Hf12C8As3 (P63/mcm) by r2SCAN meta-GGA -> cell volume 677.6 Å³, number of atoms in the cell 46, volume per atom 14.73 Å³
Bi3Al2Te3I2Br7 (Cm) by r2SCAN+D4 -> unit cell volume 1264 Å³, number of formula units Z 2
Pd4Ni2Si3 (Amm2) by DFT (PBEsol) -> conventional cell volume 231.4 Å³, number of formula units Z 2
intermetallic Au2InBi (P4/mmm) by HSE06 hybrid DFT (remark: doubtful: the k-mesh, or the interpolation on it, may be too coarse) -> volume of the conventional unit cell (4 atoms) 98.34 Å³
Ge2BiInTe5 (Cm) by DFT-LDA -> volume of the conventional unit cell (Z = 2) 522.8 Å³
defect chalcopyrite ZnIn2Se4 by PET-OMat-S+D3(BJ) (machine-learned potential) -> unit cell volume (14 atoms) 374.1 Å³
ordered SrSe0.5Te0.5 (R-3m) by DFT-LDA -> unit cell volume (hexagonal axes) 380.5 Å³, number of atoms in the cell 12, volume per atom 31.71 Å³
zirconium titanium carbide (Zr2TiC3) (P-3m1) by DFT (PBE) -> cell volume (6 atoms) 72.71 Å³, volume per atom 12.12 Å³
HfNb3V7Mo (R3m) by r2SCAN meta-GGA -> unit cell volume (hexagonal axes) 559.8 Å³, number of atoms in the cell 36
In8As3Sb5 (Cm) by N12 -> cell volume (32 atoms) 1032 Å³
Ca7Ce8CrRe8H48 (F-43m) by r2SCAN meta-GGA -> conventional cell volume (Z = 4) 3131 Å³
SnTiSe2Te2 (P2/m) by r2SCAN+rVV10 -> volume of the conventional unit cell 165.7 Å³, number of atoms in the cell 6
intermetallic TiMoRu3Ni3 (P4mm) by r2SCAN meta-GGA -> unit cell volume 103.1 Å³, number of formula units Z 1
ZrSnSe (P4/nmm) by r2SCAN meta-GGA -> conventional cell volume (Z = 2) 132.5 Å³
magnesium cadmium oxide (MgCdO2) (R3m) by DFT-LDA -> volume of the unit cell (hexagonal axes) 160.7 Å³, number of formula units Z 3
InGaNSb (R3m) by DFT (PBE) -> unit cell volume (hexagonal axes) 270.0 Å³, number of atoms in the cell 12
intermetallic Hf2Nb2Cu (I4/mmm) by HISS -> volume of the conventional unit cell 185.3 Å³, number of atoms in the cell 10, volume per atom 18.53 Å³
Ga5N2Sb3 (Cm) by r2SCAN meta-GGA -> cell volume (Z = 2) 411.3 Å³
beta-BeI2 by DFT (PBE) (remark: it relaxed far from the starting structure) -> unit cell volume 3720 Å³, number of atoms in the cell 96
platinum germanide (Pt2Ge) (P4/nmm) by r2SCAN meta-GGA -> cell volume (Z = 2) 95.22 Å³
hafnium manganese oxide (HfMn2O6) (P-31m) by SevenNet-0 (machine-learned potential) (remark: not the ground state) -> unit-cell volume (Z = 1) 95.94 Å³
Ba3In2As3P (C2) by DFT (PBEsol) -> unit cell volume 1110 Å³, number of formula units Z 4
Ba4Sc3TcO12 (Cmmm) by r2SCAN meta-GGA -> unit cell volume (Z = 2) 562.8 Å³
intermetallic FeNi4Pt4 (I4/mmm) by r2SCAN meta-GGA -> volume of the unit cell 235.8 Å³, number of formula units Z 2, volume per atom 13.10 Å³
SnPb3Se2Te2 (C2/m) by DFT (PBEsol) -> unit cell volume 481.0 Å³, number of atoms in the cell 16
intermetallic HfMn2 (P63/mmc) by PET-OMat-S (machine-learned potential) -> unit cell volume (12 atoms) 168.3 Å³, volume per atom 14.02 Å³
Pb4SnSe5 (I4/m) by r2SCAN+rVV10 -> cell volume V 570.6 Å³, number of formula units Z 2
indium phosphide (InP) by DFT (PBEsol) -> volume of the unit cell 203.5 Å³, number of atoms in the cell 8, volume per atom 25.43 Å³
intermetallic Ba8Rh2Pt (C2/m) by r2SCAN+rVV10 -> cell volume V (Z = 2) 1019 Å³
TlScP2S7 (C2) by r2SCAN+rVV10 -> unit cell volume 528.0 Å³, number of atoms in the cell 22
potassium mercury aluminum sulfide (KHg2AlS4) (I222) by PET-MAD-S 1.6 (machine-learned potential) -> conventional cell volume (16 atoms) 417.5 Å³
RhSn (P213) by r2SCAN meta-GGA -> unit cell volume (8 atoms) 136.9 Å³, volume per atom 17.11 Å³